compound; functional; remark; result
Ge₀.₉₆₈₇₅Si₀.₀₃₁₂₅/Al₀.₆₂₅Ga₀.₃₇₅P₀.₇₅Sb₀.₂₅ interface, strained to ZnS₀.₆₂₅Te₀.₃₇₅ (110); HSE06 + SOC; -; "hole barrier from the first layer into the second 0.792 eV; theoretical first layer's gap 0.742 eV; theoretical second layer's gap 1.578 eV"
Zn₀.₀₆₂₅Cd₀.₉₃₇₅S₀.₇₅Se₀.₂₅/InP interface, strained to InP (110); HSE06 + SOC; -; "hole barrier from the first layer into the second -0.727 eV; theoretical first layer's gap 1.898 eV; theoretical second layer's gap 1.384 eV"
In0.75Al0.1875Ga0.0625P/Zn0.3125Mg0.6875S on AlAs(110); HSE06 + SOC; -; "hole barrier from the first layer into the second 1.69 eV; theoretical first layer's gap 1.90 eV; theoretical second layer's gap 3.81 eV"
KTa0.5Nb0.5O3/Y0.5Bi0.5Al0.25Sc0.75O3 on GdScO3(001); a dielectric-dependent hybrid + SOC; -; "hole barrier from the first layer into the second -1.03 eV; theoretical first layer's gap 3.33 eV; theoretical second layer's gap 4.06 eV"
K0.5Na0.5TaO3/Sr0.5Pb0.5Hf0.5Ti0.5O3 on SrTiO3(001); a dielectric-dependent hybrid + SOC; -; "hole barrier from the first layer into the second -1.286 eV; theoretical first layer's gap 4.009 eV; theoretical second layer's gap 3.354 eV"
β-Ga2O3/β-AlIn0.5Ga0.5O3 on β-AlIn0.5Ga0.5O3(001); a dielectric-dependent hybrid + SOC; this method failed a lab check: barrier for holes; hole barrier from the first layer into the second 0.0216 eV
PbSnO₃/LaScO₃ interface, strained to NdScO₃ (001); a dielectric-dependent hybrid + SOC; -; "hole barrier from the first layer into the second 0.646 eV; theoretical first layer's gap 3.064 eV; theoretical second layer's gap 6.184 eV"
Ga₀.₄₃₇₅Al₀.₅₆₂₅N/Ga₀.₃₁₂₅Al₀.₆₈₇₅N interface, strained to AlN (0001); HSE06 + SOC; this method failed a lab check: barrier for holes; hole barrier from the first layer into the second 0.076 eV
Cd0.125Zn0.875O/Mg0.25Zn0.75O on GaN(10−10); HSE06 + SOC; this method failed a lab check: barrier for holes; hole barrier from the first layer into the second 0.308 eV
In0.3125Al0.1875Ga0.5N/Ga0.875In0.125N interface, strained to Ga0.875In0.125N (0001); HSE06 + SOC; this method failed a lab check: barrier for holes; hole barrier from the first layer into the second 0.086 eV
CdSe/AlSb interface, strained to GaSb (110); HSE06 + SOC; -; "hole barrier from the first layer into the second -1.237 eV; theoretical first layer's gap 1.389 eV; theoretical second layer's gap 1.433 eV"
La0.5Bi0.5Al0.75Sc0.25O3/LaAlO3 on La0.5Bi0.5Al0.75Sc0.25O3(001); a dielectric-dependent hybrid + SOC; -; "hole barrier from the first layer into the second 0.293 eV; theoretical first layer's gap 3.940 eV; theoretical second layer's gap 5.487 eV"
Al₀.₉₃₇₅In₀.₀₆₂₅N/Ga₀.₆₈₇₅Al₀.₃₁₂₅N interface, strained to AlN (0001); HSE06 + SOC; this method failed a lab check: barrier for holes; hole barrier from the first layer into the second -0.425 eV
Pb₀.₅Sr₀.₅TiO₃/AgTaO₃ interface, strained to AgTaO₃ (001); a dielectric-dependent hybrid + SOC; -; "hole barrier from the first layer into the second 0.531 eV; theoretical first layer's gap 2.569 eV; theoretical second layer's gap 3.324 eV"
SrZrO3/PbZr0.25Hf0.75O3 on Ba0.5Pb0.5ZrO3(001); a dielectric-dependent hybrid + SOC; -; "hole barrier from the first layer into the second -1.157 eV; theoretical first layer's gap 5.866 eV; theoretical second layer's gap 3.062 eV"
AlP0.625Sb0.375/Ge0.875Sn0.125 on Ge0.90625Sn0.09375(110); HSE06 + SOC; -; "hole barrier from the first layer into the second -1.003 eV; theoretical first layer's gap 1.420 eV; theoretical second layer's gap 0.302 eV"
β-Al₀.₅In₀.₂₅Ga₁.₂₅O₃/β-Ga₀.₇₅Al₁.₂₅O₃ interface, strained to β-Ga₂O₃ (010); a dielectric-dependent hybrid + SOC; this method failed a lab check: barrier for holes; hole barrier from the first layer into the second 0.152 eV
AgNb₀.₇₅Ta₀.₂₅O₃/Pb₀.₅Sr₀.₅TiO₃ interface, strained to GdScO₃ (001); a dielectric-dependent hybrid + SOC; -; "hole barrier from the first layer into the second -0.292 eV; theoretical first layer's gap 2.403 eV; theoretical second layer's gap 2.601 eV"
β-In₀.₅Al₀.₅GaO₃/β-Ga₂O₃ interface, strained to β-Al₁.₂₅In₀.₅Ga₀.₂₅O₃ (001); a dielectric-dependent hybrid + SOC; this method failed a lab check: barrier for holes; hole barrier from the first layer into the second 0.162 eV
In0.5625Ga0.4375P0.375Sb0.625/Al0.3125Ga0.6875P0.0625Sb0.9375 on GaSb(110); HSE06 + SOC; -; "hole barrier from the first layer into the second -0.088 eV; theoretical second layer's gap 0.955 eV"
Pb0.5Sr0.5SnO3/BaTi0.5Zr0.5O3 interface, strained to BaTi0.5Zr0.5O3 (001); a dielectric-dependent hybrid + SOC; -; "hole barrier from the first layer into the second 0.335 eV; theoretical first layer's gap 3.196 eV; theoretical second layer's gap 4.082 eV"
Sr₀.₅Pb₀.₅Zr₀.₅Hf₀.₅O₃/KNbO₃ interface, strained to KNbO₃ (001); a dielectric-dependent hybrid + SOC; -; "hole barrier from the first layer into the second 0.793 eV; theoretical first layer's gap 3.928 eV; theoretical second layer's gap 2.889 eV"
β-Ga1.75In0.25O3/β-Ga1.5In0.5O3 interface, strained to β-Ga1.75In0.25O3 (2̄01); a dielectric-dependent hybrid + SOC; this method failed a lab check: barrier for holes; hole barrier from the first layer into the second -0.144 eV
CaTiO₃/Na₀.₅K₀.₅TaO₃ interface, strained to AgTaO₃ (001); a dielectric-dependent hybrid + SOC; -; "hole barrier from the first layer into the second 0.252 eV; theoretical first layer's gap 3.793 eV; theoretical second layer's gap 3.979 eV"